First-principles data

ScYN2 in No. 156 was studied in DFT (LDA), where its conventional cell volume equals 59.07 Å³ and its number of formula units Z equals 1.

Ba2CN2BrI in No. 8 was studied in optB86b-vdW, where its conventional cell volume equals 391.7 Å³ and its number of atoms in the cell equals 14.

Within DFT (r2SCAN), Sr2AgSi3 in Fddd is found to have a conventional cell volume of 2296 Å³ and a number of atoms in the cell of 96.

Within DFT (PBEsol), CeFeSi in P4/nmm is found to have a conventional cell volume of 104.7 Å³ and a number of atoms in the cell of 6.